First-principles data

Q: What does DFT-r2SCAN give for CoZr6Cl15 (space group Im-3m)?
A: The band center of the strongest IR absorption is 184 cm⁻¹, the IIR of the strongest band is 3814 km/mol, the summed IR intensity ΣI_IR is 6564 km/mol and the highest polar longitudinal optical phonon frequency is 345 cm⁻¹.